Simulation summary

We ran mTASK on C₃Si₇ [Cm, No. 8] and found that its DOS near EF (about ±0.2 eV) is 0.096 states/eV per atom.